GaAl3O6 (R-3), Co on Ga's site; r²SCAN with HSE06 band edges; unpaired-electron count n_unp at a net charge of +3: 3; unpaired-electron count n_unp at a net charge of +2: 2; unpaired-electron count n_unp at a net charge of +1: 1; unpaired-electron count n_unp at a net charge of 0: 0.00; unpaired-electron count n_unp at a net charge of -1: 3; unpaired-electron count n_unp at a net charge of -2: 2
Mg3Zn2S3Se2 (R3m), -1.5% uniaxial strain along [1-100]; r2SCAN meta-GGA; energy difference ΔE with respect to the unstrained lattice: 1.079 meV per atom; applied uniaxial stress (σ > 0 for tension): -0.999 GPa
rhombohedral InSe(0001) covered by Ta(110), fit 2; r²SCAN+rVV10 (remark: this method failed a lab check: work of separation); work of separation: 2.07 J/m²
orthorhombic AIS, neutral missing indium atom, In-rich growth conditions; r2SCAN meta-GGA; energy of formation: 4.5 eV
Y3ScO6 (Ia-3), scandium self-interstitial; HSE06 hybrid DFT; (+2/+3) triple donor level above the valence band: 3.83 eV; (+2/+3) triple donor level below the conduction band: 1.54 eV; (+1/+2) double donor level above the valence band: 4.57 eV; (+1/+2) double donor level below the conduction band: 0.80 eV; (0/+1) donor level above the valence band: 4.65 eV; (0/+1) donor level below the conduction band: 0.72 eV
ordered Li3As0.5P0.5 (P-6m2); HSE06 hybrid DFT; calculated minimum direct band gap: 2.76 eV; calculated band gap including spin-orbit coupling: 1.13 eV
Li2LaAlO4 (I-42m); r2SCAN meta-GGA; electron DOS mass m_de: 1.2 m_e; 300 K effective density of conduction-band states N_C: 3.2e+19 per cm³; energy distance from the lowest conduction band to the next: 0.13 eV; m_h: 2.4 m_e; hole DOS effective mass: 3.4 m_e; effective density of states at the valence band edge at room temperature: 1.6e+20 per cm³
RbPb2BiCl8 (P2/m); r²SCAN with spin–orbit coupling; spin-orbit-induced spin splitting in the valence band: 0.00 meV; valence-band spin-splitting coefficient α: 0.00 eV Å; conduction-band spin splitting: 0.00 meV; k-linear conduction-band spin-splitting coefficient: 0.00 eV Å
RhGa3 (P42/mnm), one gallium and one rhodium atom with their lattice sites swapped, charge: 0; r2SCAN meta-GGA; formation energy of a pair of neighbouring anti-site defects: 0.97 eV
amorphous SrTiO3 on GaN; r²SCAN with hybrid band edges (remark: a learned potential made the glass); ΔE_v (hole barrier): 0.818 eV [measured: the interface of GaN with SrTiO3: valence band offset 0.1 eV (GaN's edge is the higher, MBE film, XPS)]
Fe4Co (Fmmm); r2SCAN meta-GGA; Fe-3d N(E_F) per eV per Fe atom: 0.45; Co-3d N(E_F) per eV per Co atom: 0.21
alpha-lanthanum sesquisulfide, missing sulfur atom, 4c site (0.37, 0.25, 0.57); HSE06 hybrid DFT (remark: further charges may be stable); (+1/+2) double donor level above the valence band: 1.65 eV; (+1/+2) double donor level below the conduction band: 0.08 eV; (0/+1) donor level above the valence band: 1.71 eV; (0/+1) donor level below the conduction band: 0.02 eV